Within r2SCAN meta-GGA, AlB2-type ZrB₂ is found to have a volumetric mass density of 6.07 g cm⁻³, a ΔE vs. competing phases of -279 meV per atom, a cohesive energy of the solid of 7.07 eV per atom and a D(EF) of 0.09 per eV per atom. Measurements on ZrB2 (P6/mmm) find a density of 6.17 g/cm³ (ceramic, hot-pressed) and a cohesive energy of 7.11 eV per atom (hexagonal, atomization energy from thermochemical data at 298 K). Within r2SCAN+rVV10, BaY₂PdSe₄ in Cmcm, orthorhombic is found to have a volumetric mass density of 5.96 g cm⁻³. amorphous boron silicon sodium phosphorus oxide (B₀.₃₁Si₀.₃₁Na₀.₂₅P₀.₁₃O₁.₅₃₅) was studied in r2SCAN+rVV10 (remark: a learned potential made the glass), where its gravimetric density equals 2.209 g cm⁻³, its E equals 38.169 GPa, its average coordination number of the cations equals 4.052, its average bond length d_avg equals 1.811 Å and its formation energy per atom equals -2.628 eV per atom. Within r2SCAN meta-GGA, ordered K₀.₂₅Na₀.₇₅GaTe₂ in P2₁, monoclinic is found to have a volumetric mass density of 4.38 g cm⁻³, a ΔE vs. competing phases of 16 meV per atom and a cohesive energy of the solid of 2.84 eV per atom. Within r2SCAN meta-GGA, Ti₃FeC in Cmcm, orthorhombic is found to have a volumetric mass density of 5.22 g cm⁻³. Within r2SCAN+rVV10, amorphous Si44Te56 (remark: a learned potential made the glass) is found to have a specific mass of 4.15 g cm⁻³. 3R-NbS₂ was studied in rev-vdW-DF2, where its volumetric mass density equals 4.51 g cm⁻³ and its ΔE vs. competing phases equals 6 meV per atom. Experimentally, NbS2 (R3m) has a density of 4.54 g/cm³. Ca₃Rh₇B₂ in R3̄m, rhombohedral was studied in r2SCAN meta-GGA, where its volumetric mass density equals 7.67 g cm⁻³, its ΔE vs. competing phases equals 36 meV per atom, its cohesive energy of the solid equals 5.26 eV per atom and its D(EF) equals 0.62 per eV per atom. amorphous Co-B (22 at.% B, balance Co) was studied in r2SCAN meta-GGA (remark: a learned potential made the glass), where its specific mass equals 8.32 g cm⁻³. SiNH₆F in R3m, rhombohedral was studied in r2SCAN+D3(BJ), where its volumetric mass density equals 1.248 g cm⁻³, its ⟨dNN⟩ equals 1.302 Å, its unit-cell edge length a equals 4.564 Å and its average distance from the Si site to its 3 nearest neighbors equals 1.470 Å. amorphous W-Ni-P-Ta (25 at.% Ni, 25 at.% P and 20 at.% Ta, balance W) was studied in r2SCAN meta-GGA (remark: a learned potential made the glass), where its specific mass equals 13.3 g cm⁻³. tetragonal BaTiO3 in P4mm was studied in r2SCAN meta-GGA, where its volumetric mass density equals 5.97 g cm⁻³. Experiment gives it a density of 6000 kg/m³, or 6 g/cm³ (tetragonal). Within r2SCAN meta-GGA, ZnSc₃N₂ in P6₃/mmc, hexagonal is found to have a volumetric mass density of 4.42 g cm⁻³, a ΔE vs. competing phases of 97 meV per atom, a cohesive energy of the solid of 5.35 eV per atom and a D(EF) of 0.50 per eV per atom. CsCl-type YMg was studied in r2SCAN meta-GGA, where its volumetric mass density equals 3.39 g cm⁻³, its ΔE vs. competing phases equals -25 meV per atom, its cohesive energy of the solid equals 3.03 eV per atom and its D(EF) equals 1.20 per eV per atom. Within r2SCAN0, Lu₃Os₃Ga₈Sb in Pm3̄m, cubic is found to have a volumetric mass density of 11.51 g cm⁻³ and a ΔE vs. competing phases of 33 meV per atom. Within r2SCAN meta-GGA, KAg₂AsO₄ in I4̄2m, tetragonal is found to have a volumetric mass density of 5.34 g cm⁻³, a ΔE vs. competing phases of -12 meV per atom and a cohesive energy of the solid of 3.73 eV per atom.